DFT results

Task: estimate the r2SCAN result for YNiGa2 [Cmcm].
Answer: superconducting transition temperature for μ* = 0.10 0.00 K and superconducting transition temperature for μ* = 0.16 0.00 K

Task: estimate the rVV10 result for LaFBrI [R3m, #160] (remark: doubtful).
Answer: electron band mass 2.01 m0